Computed values

Crystal  Symmetry  Functional  Result
CrPd2Au  P4/mmm  r²SCAN  unit cell volume 61.74 Å³; number of atoms in the cell 4
monoclinic Hg₃In₂Te₆  C2  r2SCAN+rVV10  cell volume V 765.4 Å³; number of atoms in the cell 22
tetragonal TaMo₆  I4/mmm  PET-MAD-S 1.6 (machine-learned potential)  cell volume V 224.8 Å³; number of formula units Z 2
trigonal AcBeSnH  P3m1  r²SCAN  unit cell volume (4 atoms) 79.56 Å³
orthorhombic Cd₃SeTe₂  Immm  AM05  unit cell volume (Z = 2) 311.9 Å³; volume per atom 25.99 Å³
cubic Mg₂NiZn  Fm3̄m  PET-OMat-S (machine-learned potential)  volume of the conventional unit cell 250.4 Å³; number of formula units Z 4
trigonal strontium hexafluorozirconate  P312  r²SCAN  cell volume 145.7 Å³; number of formula units Z 1; volume per atom 18.21 Å³
InGa3P3Sb  P3m1  LDA  unit cell volume 184.0 Å³; number of atoms in the cell 8
cubic Sn₂HfTiO₆  Fm3̄m  TPSS  volume of the unit cell 520.0 Å³; number of formula units Z 4; volume per atom 13.00 Å³
trigonal TiTeS  P3m1  r2SCAN+rVV10  unit cell volume (Z = 1) 70.26 Å³
orthorhombic P₃O₇  Pnma  r2SCAN+rVV10  cell volume V (80 atoms) 961.6 Å³; volume per atom 12.02 Å³
rhombohedral HgIn₄As₄Se  R3m  HSE06+D3  conventional cell volume (hexagonal axes, 30 atoms) 825.0 Å³
Th2SbN2  I4/mmm  r²SCAN  volume of the conventional unit cell (10 atoms) 228.1 Å³
A-type Pr2O3  P-3m1  rVV10  cell volume V (Z = 1) 81.80 Å³; volume per atom 16.36 Å³
trigonal HgZnSe₂  P3m1  PW91  unit-cell volume 328.7 Å³; number of atoms in the cell 12
orthorhombic Er₂Ru₃Si₅  Ibam  r²SCAN  cell volume V (Z = 4) 638.8 Å³
hexagonal Cs₃Cl₂Br  P6̄m2  PBE+D3(BJ)  cell volume V 261.8 Å³; number of formula units Z 1
cubic Hf₄BN₃  Pm3̄m  PBEsol  unit-cell volume 94.58 Å³; number of formula units Z 1; volume per atom 11.82 Å³
cubic Ba₂CdSeO₆  Fm3̄m  MACE-MPA-0 (machine-learned potential)  volume of the conventional unit cell (Z = 4) 573.1 Å³
Ta2As  Pnnm  r2SCAN+rVV10  unit-cell volume (36 atoms) 606.2 Å³; volume per atom 16.84 Å³
orthorhombic strontium magnesium fluoride  Cmc2₁  HSE06  unit-cell volume (24 atoms) 324.2 Å³
trigonal GeSi₂C₂Sn  P3m1  PBEsol  unit cell volume 185.9 Å³; number of atoms in the cell 12
OsO3  P6/mmm  r2SCAN+SOC  unit cell volume 41.43 Å³; number of formula units Z 1; volume per atom 10.36 Å³
orthorhombic copper zinc tin sulfide  Pmn2₁  HSE06  volume of the conventional unit cell (16 atoms) 323.0 Å³